Computed values

tetragonal NiCu$_2$Hg in P4/mmm by MACE-MPA-0 (machine-learned potential) -> unit cell volume 55.70 Å³, number of formula units Z 1
B2Al2P3As in P3m1 by r²SCAN -> unit-cell volume 132.7 Å³, number of formula units Z 1
trigonal VSi$_4$C$_4$Sn in P3m1 by PET-OMat-S (machine-learned potential) -> unit cell volume 130.4 Å³, number of formula units Z 1
monoclinic Na$_5$Li$_3$S$_4$ in Pm by HSE -> volume of the conventional unit cell 227.0 Å³, number of atoms in the cell 12
monoclinic NiMoAlB$_2$ in C2/m by GGA-PBEsol -> unit cell volume (20 atoms) 208.2 Å³
hexagonal YRu$_2$Cd$_3$ in P6/mmm by HSE -> unit cell volume 119.4 Å³, number of formula units Z 1
L12 LaPb$_3$ by r²SCAN -> unit cell volume (Z = 1) 121.1 Å³
delta-molybdenum mononitride in P6$_3$mc by vdW-DF2 -> unit cell volume (Z = 8) 174.2 Å³
orthorhombic Ge$_3$SiO$_8$ in Immm by rigid-ion Morse (force field) -> volume of the unit cell 219.5 Å³, number of formula units Z 2
Pb3Bi(PO4)3 in Cc by revPBE -> unit cell volume (76 atoms) 1232 Å³, volume per atom 16.21 Å³
orthorhombic vanadyl difluoride in Imm2 by rev-vdW-DF2 -> unit cell volume 96.44 Å³, number of formula units Z 2
PtNi5Si6 in Pmm2 by GGA-PBEsol -> unit cell volume 142.7 Å³, number of formula units Z 1
orthorhombic Ba$_2$TiS$_4$ in Pnma by r²SCAN+rVV10 -> unit cell volume 763.0 Å³, number of atoms in the cell 28
tetragonal Ge$_5$Si in I-4m2 by PET-OMAD-S (machine-learned potential) -> conventional cell volume 266.8 Å³, number of atoms in the cell 12, volume per atom 22.23 Å³
half-Heusler lithium zinc phosphide by optB86b-vdW -> volume of the conventional unit cell (12 atoms) 186.8 Å³, volume per atom 15.57 Å³
Cs2CdGeCl6 in Fm-3m by GGA-PBEsol -> volume of the conventional unit cell 1139 Å³, number of atoms in the cell 40
tetragonal BaGe$_2$Sb$_2$ in P4$_2$mc by r²SCAN -> unit-cell volume (20 atoms) 634.2 Å³
tetragonal HgZn$_3$Se$_4$ in I-42m by HSE -> volume of the conventional unit cell (16 atoms) 392.5 Å³
tetragonal Cs$_2$PbCl$_3$I in I4mm by r²SCAN -> conventional cell volume 593.8 Å³, number of atoms in the cell 14
trigonal Nb$_2$V$_4$O$_9$ in P3$_1$ by r²SCAN -> cell volume 482.0 Å³, number of atoms in the cell 45, volume per atom 10.71 Å³
monoclinic CuIrS$_2$ in P2$_1$/m by GGA-PBEsol -> unit cell volume 143.6 Å³, number of formula units Z 2, volume per atom 17.95 Å³
cubic tetracobalt nitride in Pm-3m by mBEEF -> unit cell volume 50.75 Å³, number of formula units Z 1, volume per atom 10.15 Å³
orthorhombic In$_3$AlSbP$_3$ in Pmm2 by MACE-MPA-0 (machine-learned potential) -> volume of the unit cell 217.1 Å³, number of formula units Z 1
HfTiN2 in P-6m2 by rSCAN -> conventional cell volume (4 atoms) 42.06 Å³